Cu2CdGeSSe3 (space group Cm, No. 8) by HSE → unit cell volume 360.1 Å³, number of atoms in the cell 16
Pd3Ni3GeSi5 (space group P4mm) by GGA-PBEsol → unit cell volume 155.1 Å³, number of formula units Z 1
KAg5Se (space group P-3, No. 147) by r2SCAN+rVV10 → unit cell volume (14 atoms) 317.0 Å³, volume per atom 22.64 Å³
SrCu2SiS4 (space group I-42m, No. 121) by PET-OMAD-S (machine-learned potential) → unit cell volume 306.5 Å³, number of atoms in the cell 16
hexagonal Ta2N (space group P-31m, No. 162) by GGA-PBEsol → unit cell volume 117.8 Å³, number of atoms in the cell 9, volume per atom 13.09 Å³
2H-AlN by r²SCAN → unit cell volume (Z = 2) 41.83 Å³
LiSrPO4 (space group P61, No. 169) by r²SCAN → unit cell volume 531.7 Å³, number of formula units Z 6
Pb3V2O8 (space group C2, No. 5) by HSE → unit cell volume 416.0 Å³, number of formula units Z 2
Ba2InSbSe5 (space group Cmc21, No. 36) by HSE06+D3 → unit cell volume 1029 Å³, number of formula units Z 4, volume per atom 28.57 Å³
SnSF2 (space group P1) by r2SCAN+rVV10 → unit cell volume (76 atoms) 1374 Å³
AlB2-type NbB2 (space group P6/mmm, No. 191) by PBEsol+SOC → unit cell volume 27.29 Å³, number of formula units Z 1
CuCr2Se3Cl (space group R-3m, No. 166) by r2SCAN+rVV10 → unit cell volume (hexagonal axes) 847.1 Å³, number of atoms in the cell 42
AgNaCdSiS4 (space group I-4, No. 82) by MACE-MPA-0 (machine-learned potential) → unit cell volume 383.7 Å³, number of atoms in the cell 16
Li3AsO4 (space group Pmn21) by GGA-PBE → unit cell volume 173.0 Å³, number of atoms in the cell 16, volume per atom 10.81 Å³
CoB (space group Pnma, No. 62) by r²SCAN → unit cell volume 60.40 Å³, number of formula units Z 4, volume per atom 7.550 Å³
TiMo2NbTe8 (space group Pmm2, No. 25) by rev-vdW-DF2 → unit cell volume 310.1 Å³, number of formula units Z 1, volume per atom 25.84 Å³